According to r²SCAN, Ti6CSb2 (Fm-3m) has a Poisson's ratio (Hill) of 0.409. At the r²SCAN level, cubic potassium hexahydridosilicate shows a Poisson's ratio (Hill) of 0.246, a polycrystalline longitudinal sound velocity of 4.893 km/s, a polycrystalline shear wave velocity of 2.839 km/s and a Debye temperature Θ_D from the average sound velocity of 399.8 K.